According to PBE, ZrGe4SiN8 (space group C2/m) has a volume of the unit cell of 298.3 Å³ and a number of atoms in the cell of 28.
According to r2SCAN+D4, AuSb4Te7 (space group P-3m1) has a unit cell volume (12 atoms) of 374.6 Å³.
At the PBEsol level, AgZnGaSe₃ (space group Cm) shows a volume of the unit cell of 284.0 Å³ and a number of formula units Z of 2.
According to PBE, wurtzite GaN (space group P6₃mc) has a unit cell volume of 47.09 Å³, a number of formula units Z of 2 and a volume per atom of 11.77 Å³.
According to PET-OMAD-S (machine-learned potential), HfNbV₂C₄ (space group Pmm2) has a unit cell volume (Z = 1) of 81.62 Å³.
At the r2SCAN level, ZrNiAs (space group P6₃/mmc) shows a volume of the conventional unit cell of 190.7 Å³ and a number of formula units Z of 4.
At the HSE06 level, AgCuBi (space group C2/m) shows a unit cell volume of 255.4 Å³ and a number of atoms in the cell of 12.
At the r2SCAN level, Y₂Re₃Si₅ (space group P4/mnc) shows a cell volume V (Z = 4) of 661.6 Å³ and a volume per atom of 16.54 Å³.
At the r2SCAN+rVV10 level, CaTiFe₃P₃ (space group P4/nmm) shows a cell volume (Z = 2) of 233.6 Å³ and a volume per atom of 14.60 Å³.
According to r2SCAN, Li₃AsSe₃ (space group R3c) has a cell volume (hexagonal axes) of 919.0 Å³ and a number of atoms in the cell of 42.
At the r2SCAN level, LaRu₂Sn₂B (space group P4/mmm) shows a unit cell volume of 112.6 Å³, a number of atoms in the cell of 6 and a volume per atom of 18.76 Å³.
According to r2SCAN, Pt₂GaP (space group Pmn2₁) has a unit cell volume (8 atoms) of 125.3 Å³.
At the PBEsol level, IrPtGe₂ (space group Pmn2₁) shows a unit cell volume (8 atoms) of 128.1 Å³.
According to PET-OMat-S (machine-learned potential), CdHg2Zn2S5 (space group Cm) has a volume of the conventional unit cell of 477.3 Å³ and a number of atoms in the cell of 20.
According to LDA, SbGa₂P₂As (space group Imm2) has a conventional cell volume of 265.4 Å³, a number of formula units Z of 2 and a volume per atom of 22.11 Å³.
According to PBE, hexagonal MoP has a unit cell volume (Z = 1) of 29.24 Å³.
At the MS-B86bl level, Nb₃Rh (space group Pm3̄n) shows a volume of the conventional unit cell of 135.3 Å³, a number of atoms in the cell of 8 and a volume per atom of 16.91 Å³.
At the r2SCAN level, MgSc₂Pd₃ (space group P4/mmm) shows a conventional cell volume (Z = 1) of 103.3 Å³.
According to MACE-MPA-0 (machine-learned potential), BaNb₂O₆ (space group C2/m) has a cell volume V (Z = 2) of 294.6 Å³.
According to r2SCAN, In₂GaN₂As (space group Imm2) has a volume of the conventional unit cell of 210.0 Å³ and a number of formula units Z of 2.
At the r2SCAN+rVV10 level, LuScO₂I₂ (space group C2/m) shows a cell volume V (24 atoms) of 560.9 Å³.
At the r2SCAN level, LiPd₄Al₃ (space group Im3̄m) shows a volume of the unit cell (Z = 2) of 221.8 Å³ and a volume per atom of 13.86 Å³.
According to HSE06, NbO₂ (space group P2₁/c) has a unit-cell volume (12 atoms) of 139.4 Å³.
According to MACE-MPA-0 (machine-learned potential), LuTaN₂O (space group Fmm2) has a unit-cell volume of 528.4 Å³ and a number of atoms in the cell of 40.
At the r2SCAN+rVV10 level, CuScS₂ (space group Pnma) shows a volume of the conventional unit cell of 287.2 Å³ and a number of atoms in the cell of 16.
At the PBEsol level, InYAl₂N₄ (space group P3m1) shows a unit cell volume of 107.5 Å³, a number of formula units Z of 1 and a volume per atom of 13.44 Å³.
According to PBEsol, Dy₄GaSbS₉ (space group Aea2) has a unit cell volume (120 atoms) of 2525 Å³.
At the r2SCANh level, LiAlO₂ (space group I4̄2d) shows a unit-cell volume (16 atoms) of 159.8 Å³.
According to PET-MAD-S 1.6 (machine-learned potential), NbW₂Ge₆ (space group C222) has a volume of the conventional unit cell (18 atoms) of 275.6 Å³ and a volume per atom of 15.31 Å³.
At the HSE06 level, Ti₂CuB₂ (space group Cmmm) shows a cell volume (10 atoms) of 107.4 Å³.
At the r2SCAN+rVV10 level, TaFe₂As₃ (space group P6̄m2) shows a volume of the conventional unit cell (Z = 1) of 94.38 Å³.
According to PBEsol, ordered Ge₀.₅Si₀.₅O₂ (space group P1) has a unit cell volume (12 atoms) of 223.0 Å³ and a volume per atom of 18.59 Å³.